First-principles data

At the DFT (r2SCAN) level, Ca<sub>2</sub>LaTaO<sub>6</sub> in P2<sub>1</sub>, no. 4 shows a volume of 13.6 A^3/atom.
According to HSEsol, In<sub>7</sub>V<sub>8</sub>WO<sub>32</sub> in C2/m, no. 12 has a volume of 13.2 A^3/atom.
At the DFT (r2SCAN) level, a random alloy of Zn0.622Sn0.378S in F-43m (remark: The cell didn't keep the structure that is given, since its atoms moved up to 2.1 Å from their sites, the atoms of one kind of site moved 0.29 Å together and it was strained by 4%, so its values are those of a distorted form) shows a volume of 22.8 A^3/atom.
According to r2SCAN+U, Ba<sub>3</sub>Fe<sub>2</sub>SnO<sub>9</sub> in P-3m1, no. 164 has a volume of 13.0 A^3/atom.
According to DFT (PBEsol), Mn<sub>3</sub>Fe<sub>2</sub>Co<sub>2</sub> in Fmmm, no. 69 has a volume of 10.7 A^3/atom.
According to r2SCAN+rVV10, Dy<sub>3</sub>Rh<sub>2</sub>In<sub>3</sub> in Cmcm, no. 63 has a volume of 22.6 A^3/atom.
At the rVV10 level, C<sub>8</sub>H<sub>6</sub>N<sub>2</sub>O<sub>2</sub>Te<sub>4</sub> in P-1, no. 2 shows a volume of 14.6 A^3/atom.
At the DFT (r2SCAN) level, HfMo<sub>7</sub> in Im-3m, no. 229 shows a volume of 16.1 A^3/atom.